Simulation summary

## rocksalt tantalum carbide (TaC) (space group Fm$\bar{3}$m, no. 225)
PBEsol results
mean linear expansion coefficient α at room temperature: 5.320 10⁻⁶/K
overall Grueneisen parameter (T = 300 K): 1.976
constant-pressure heat capacity at room temperature: 37.28 J/(mol K)
S(298.15 K): 41.46 J/(mol K)
measured: linear thermal expansion coefficient = 6.7 10⁻⁶/K (polycrystal, 298 to 1273 K), heat capacity = 36.8 J/(mol K) (298.15 K), standard entropy = 10.1 cal/(mol K) (S(298.15 K) - S(0 K))